Computed values

| crystal | symmetry | method | remark | result |
|---|---|---|---|---|
| IrO2(100) [P42/mnm] with a Si3N4(10-10) [P31c] overlayer, which rearranged | - | r2SCAN+rVV10 | carriers leaked into the film; this method missed its lab check | film's through-thickness static dielectric constant κ 7.84 |
| Sn4Al3Y2 | No. 64 | r2SCAN | - | orbital-resolved DOS at EF for Y 4d (eV⁻¹ per Y atom) 0.48; orbital-resolved DOS at EF for Al 3p (eV⁻¹ per Al atom) 0.15; orbital-resolved DOS at EF for Sn 5s (eV⁻¹ per Sn atom) 0.044; orbital-resolved DOS at EF for Sn 5p (eV⁻¹ per Sn atom) 0.20 |